Within r2SCAN, Cu2LaSb2Sr (P-3m1) is found to have a cell volume (6 atoms) of 153.0 Å³ and a volume per atom of 25.49 Å³. Ni2Rh7 (P-31m) was studied in r2SCAN, where its unit cell volume (Z = 1) equals 118.9 Å³. Ag (Im-3m) was studied in PBEsol, where its conventional cell volume equals 33.55 Å³ and its number of atoms in the cell equals 2. Ir2NiPtSi4 (Pm) was studied in PBE, where its volume of the unit cell equals 113.9 Å³ and its number of formula units Z equals 1. Within r2SCAN, Br2INbSe (P2/c) is found to have a unit cell volume (Z = 4) of 655.2 Å³ and a volume per atom of 32.76 Å³. Pd6Sn9Zr5 (Pnna) was studied in r2SCAN, where its unit cell volume equals 1759 Å³, its number of atoms in the cell equals 80 and its volume per atom equals 21.99 Å³. Within r2SCAN, FeNV3 (Cmcm) is found to have a unit cell volume (20 atoms) of 223.6 Å³. AlIrRuSc (F-43m) was studied in r2SCAN, where its unit cell volume equals 237.6 Å³ and its number of formula units Z equals 4. Within r2SCAN, Al2CuNi (I-4m2) is found to have a unit cell volume (Z = 2) of 99.21 Å³ and a volume per atom of 12.40 Å³. Within revTPSS, orthorhombic As2O5 is found to have a volume of the conventional unit cell (28 atoms) of 349.4 Å³. AgBa (Pnma) was studied in r2SCAN, where its unit-cell volume equals 289.1 Å³ and its number of atoms in the cell equals 8. Within r2SCAN, AlMnRe (I4mm) is found to have a unit cell volume of 76.59 Å³ and a number of formula units Z of 2.